HSE06 hybrid DFT gives orthorhombic BaLaAgTe3 (#63) a calculated E_g of 1.57 eV.